With r²SCAN+rVV10, we obtain for YTe (yttrium monotelluride) in No. 194 a formation energy of -1.58 eV/atom.
Calculations on kambaldaite (NaNi4(CO3)3(OH)3·3H2O) with r²SCAN+U+rVV10 yield a formation energy of -1.34 eV/atom.
With r2SCAN, we obtain for V2SiO4 in Pmma a formation energy of -2.60 eV/atom.
Calculations on SiSbH in No. 164 with r²SCAN+D4 yield a formation energy of 0.14 eV/atom.
Calculations on AlPTe4 in P-42c with r²SCAN+rVV10 yield a formation energy of -0.13 eV/atom.
With LDA, we obtain for La10OSe14 in No. 142 a formation energy of -2.19 eV/atom.
With PBEsol, we obtain for PtCd2 in No. 63 a formation energy of -0.23 eV/atom.
With r2SCAN, we obtain for Ba2Pt4GaSb3 in No. 115 a formation energy of -0.89 eV/atom.